First-principles data

monoclinic SSc2Zr (C2/m, monoclinic) by GGA-PBEsol → conventional cell volume 164.8 Å³, number of formula units Z 2
TiMoGe2Si2 (F222) by r²SCAN → conventional cell volume 350.4 Å³, number of atoms in the cell 24
monoclinic AgO5PZr (C2/c, monoclinic) by GGA-PBEsol → conventional cell volume 427.5 Å³, number of atoms in the cell 32, volume per atom 13.36 Å³
triclinic S2Se2TeTi (P-1, triclinic) by rVV10 → conventional cell volume 290.7 Å³, number of atoms in the cell 12, volume per atom 24.23 Å³
monoclinic C2H6Cl2SO (P2_1, monoclinic) by r2SCAN+D3(BJ) → conventional cell volume 304.7 Å³, number of atoms in the cell 24
monoclinic CaCl6Tc (C2/m, monoclinic) by r2SCAN+rVV10 → conventional cell volume 473.3 Å³, number of formula units Z 2
hexagonal MgRu (P6_3/mmc, hexagonal) by r²SCAN → conventional cell volume (Z = 4) 137.7 Å³
tetragonal GaMgO4Y (I4mm, tetragonal) by GGA-PBEsol → conventional cell volume (Z = 2) 158.7 Å³
Li4PCl (R-3m) by GGA-PBEsol → conventional cell volume (hexagonal axes) 324.2 Å³, number of formula units Z 3, volume per atom 18.01 Å³
triclinic Co4FeNi7 (P-1, triclinic) by r²SCAN → conventional cell volume (12 atoms) 128.4 Å³, volume per atom 10.70 Å³
hexagonal HfN4Zr3 (P-6m2, hexagonal) by LDA → conventional cell volume 91.88 Å³, number of formula units Z 1, volume per atom 11.48 Å³
rhombohedral Hf2MnOs3 (R-3m, rhombohedral) by GGA-PBEsol → conventional cell volume (hexagonal axes) 283.5 Å³, number of atoms in the cell 18
monoclinic I5Lu2SbSe2 (Pm, monoclinic) by rev-vdW-DF2 → conventional cell volume 385.9 Å³, number of formula units Z 1
PtTe (Cmcm) by PET-MAD-S 1.6 (machine-learned potential) → conventional cell volume (8 atoms) 175.2 Å³
cubic K2O6UZr (Fm-3m, cubic) by LDA → conventional cell volume 567.6 Å³, number of formula units Z 4
HoCrO4 (I41/amd) by GGA-PBE → conventional cell volume 319.0 Å³, number of atoms in the cell 24